First-principles data

We ran HSE on ErAuCu4 [F-43m] (remark: doubtful) and found that its unit-cell volume is 360.5 Å³ and its number of atoms in the cell is 24. When SnICl [Pnma] is calculated with rev-vdW-DF2, the conventional cell volume (Z = 4) is 375.7 Å³ and the volume per atom is 31.31 Å³. When rock-salt ZnTe [Fm-3m] is calculated with CHGNet 0.3.0 (machine-learned potential), the unit cell volume (Z = 4) is 193.6 Å³. We ran GGA-PBEsol on cubic perovskite BaTiO3 and found that its unit-cell volume (Z = 1) is 63.14 Å³ and its volume per atom is 12.63 Å³. When PdAuBi6 [R-3] is calculated with PET-OMAD-S (machine-learned potential), the conventional cell volume (hexagonal axes, Z = 3) is 661.5 Å³. When HfFeGe2 [P4/nmm] is calculated with r²SCAN, the conventional cell volume (Z = 2) is 130.2 Å³. When Be2BPN4 [I-42m] is calculated with r²SCAN, the unit cell volume is 114.9 Å³, the number of atoms in the cell is 16 and the volume per atom is 7.180 Å³. We ran r²SCAN on Rb2Cd(CO3)2 [R-3m] and found that its unit-cell volume (hexagonal axes) is 471.6 Å³ and its number of formula units Z is 3. When Ti3Pt2NiGe3 [I-4m2] is calculated with MACE-MPA-0 (machine-learned potential), the unit cell volume (18 atoms) is 308.9 Å³. We ran r²SCAN on LiZrRuBi [F-43m] and found that its unit cell volume (16 atoms) is 279.5 Å³. We ran r²SCAN on Sr2FeTiO6 [Fm-3m] and found that its unit cell volume is 463.6 Å³ and its number of formula units Z is 4. We ran r²SCAN+rVV10 on Li2V7Si4S16 [P1] and found that its cell volume is 522.0 Å³ and its number of formula units Z is 1. We ran r²SCAN on Ti3Pd [P4/mmm] and found that its cell volume is 65.48 Å³, its number of atoms in the cell is 4 and its volume per atom is 16.37 Å³. We ran r²SCAN+SOC on TiVN [P3m1] and found that its unit cell volume (3 atoms) is 33.82 Å³. When Mg8Ag6AlGa [I4/mmm] is calculated with HSE, the unit cell volume is 595.3 Å³ and the number of atoms in the cell is 32. We ran GGA-PBEsol on InNbO4 [C2/m] and found that its unit cell volume (48 atoms) is 681.7 Å³.